DFT results

| Formula | Symmetry | System | Functional | Remark | Result |
|---|---|---|---|---|---|
| Ca1 Cu1 Pd1 Zn1 | R3m | (112̄0) face, film 8.5 angstroms in thickness | DFT-HSE06 | doubtful: it includes the strain energy of another functional's geometry | surface energy γ 1.0 J/m2 |
| At2 Ca2 Cl5 Cs3 | I4/mmm | - | r2SCAN+rVV10 | - | electron effective mass 0.39 m_e |
| melt-quenched amorphous AlSiOxNy (Al:Si = 74:26, O:N = 89:11) | - | - | r2SCAN+rVV10 | a learned potential made the glass | harmonic specific heat at 500 K 1.00 kJ/(kg K); harmonic specific heat at 600 K 1.06 kJ/(kg K) |
| SiGe/a-Mg₂Ta₂O₇ interface | - | - | dielectric-dependent PBE0 | a learned potential made the glass; this method failed its lab check | theoretical band gap of the dielectric 6.293 eV |